crystal, symmetry, theory, result
Sr2Pt4AuGe3, #115, r2SCAN, Vzz at the Sr nucleus 1.43 ×10²¹ V/m²; η of the EFG at Sr 0.08; absolute value of eQV_zz/h at the strontium nucleus 10.5 MHz; highest Sr NQR frequency 1.75 MHz
Ti2TaIn, #123, r2SCAN, Vzz at the Ti nucleus 0.59 ×10²¹ V/m²; η of the EFG at Ti 0.00; absolute value of eQV_zz/h at the titanium nucleus 3.53 MHz; highest Ti NQR frequency 0.756 MHz; Vzz at the Ta nucleus 28.7 ×10²¹ V/m²; η of the EFG at Ta 0.00
Fe2RhIr3, Cmcm, r2SCAN, Vzz at the Rh nucleus 1.21 ×10²¹ V/m²
Sr6Mn2RuO12, C2/m, r2SCAN+U, Vzz at the Mn nucleus 1.23 ×10²¹ V/m²; η of the EFG at Mn 0.12; absolute value of eQV_zz/h at the manganese nucleus 9.80 MHz; highest Mn NQR frequency 2.93 MHz; Vzz at the Ru nucleus -0.46 ×10²¹ V/m²; η of the EFG at Ru 0.99
Ba5O(PO4)3, #176, r2SCAN, Vzz at the P nucleus 0.44 ×10²¹ V/m²; η of the EFG at P 0.29
Zr2Co, #71, r2SCAN, Vzz at the Co nucleus 6.22 ×10²¹ V/m²; η of the EFG at Co 0.89; absolute value of eQV_zz/h at the cobalt nucleus 63.1 MHz; highest Co NQR frequency 12.4 MHz
Nb6MoNi, #139, r2SCAN, Vzz at the Mo nucleus -14.6 ×10²¹ V/m²; η of the EFG at Mo 0.00; absolute value of eQV_zz/h at the molybdenum nucleus 7.78 MHz; highest Mo NQR frequency 2.33 MHz; Vzz at the Ni nucleus -2.16 ×10²¹ V/m²; η of the EFG at Ni 0.00
CuAu2F8, #14, r2SCAN+U, Vzz at the Cu nucleus -26.1 ×10²¹ V/m²; η of the EFG at Cu 0.21; absolute value of eQV_zz/h at the copper nucleus 139 MHz; highest Cu NQR frequency 69.9 MHz
Rb3Mn2Cl2F5, #139, r2SCAN+U, Vzz at the Mn nucleus -1.67 ×10²¹ V/m²; η of the EFG at Mn 0.00; absolute value of eQV_zz/h at the manganese nucleus 13.3 MHz; highest Mn NQR frequency 3.99 MHz; Vzz at the Cl nucleus 6.09 ×10²¹ V/m²; η of the EFG at Cl 0.00
Cu4CdZnSn2S8, #111, r2SCAN, Vzz at the Zn nucleus 0.97 ×10²¹ V/m²; η of the EFG at Zn 0.00; absolute value of eQV_zz/h at the zinc nucleus 2.86 MHz; highest Zn NQR frequency 0.859 MHz
RbPdU2S4, #63, r2SCAN, Vzz at the Rb nucleus -2.15 ×10²¹ V/m²; η of the EFG at Rb 0.50; absolute value of eQV_zz/h at the rubidium nucleus 6.95 MHz; highest Rb NQR frequency 3.61 MHz
Nb4VSi3, I4/mcm, r2SCAN, Vzz at the Nb nucleus -1.56 ×10²¹ V/m²; η of the EFG at Nb 0.78; absolute value of eQV_zz/h at the niobium nucleus 12.1 MHz; highest Nb NQR frequency 1.91 MHz; Vzz at the V nucleus -4.29 ×10²¹ V/m²; η of the EFG at V 0.00
La2Pt3Ga4Sn, #115, r2SCAN, Vzz at the La nucleus 6.55 ×10²¹ V/m²; η of the EFG at La 0.54; absolute value of eQV_zz/h at the lanthanum nucleus 32.6 MHz; highest La NQR frequency 6.78 MHz; Vzz at the Sn nucleus -16.6 ×10²¹ V/m²; η of the EFG at Sn 0.00
ScNb6Sn5, #166, r2SCAN, Vzz at the Sc nucleus -2.04 ×10²¹ V/m²; η of the EFG at Sc 0.00; absolute value of eQV_zz/h at the scandium nucleus 10.8 MHz; highest Sc NQR frequency 2.32 MHz
Sr2Ag15Zn2, #166, r2SCAN, Vzz at the Sr nucleus 1.91 ×10²¹ V/m²; η of the EFG at Sr 0.00; absolute value of eQV_zz/h at the strontium nucleus 14.1 MHz; highest Sr NQR frequency 2.35 MHz; Vzz at the Zn nucleus -0.16 ×10²¹ V/m²; η of the EFG at Zn 0.00
Au2Te3Se, #2, r2SCAN+rVV10, Vzz at the Se nucleus 22.7 ×10²¹ V/m²; η of the EFG at Se 0.51